| formula | symmetry | case | method | result |
|---|---|---|---|---|
| Fe3Ni12Ru | P4/mmm, #123 | - | r²SCAN | magnetization M 1.27 μ_B/atom |
| Ag3Zn5 | Cmmm | (001) surface, ending in Ag2Zn2 over AgZn3 and, on the other side, ending in AgZn3 over Ag2Zn2 | r²SCAN | average surface formation energy 0.91 J/m2; half the trace of the mean surface stress tensor (tensile positive) 2.6 N/m |
| CaYPuO6 | P-31c | - | r2SCAN+U | calculated bandgap 2.18 eV |
| Sr2CoO4 | P21/c | - | r2SCAN+U | magnetization M 0.00 μ_B/atom |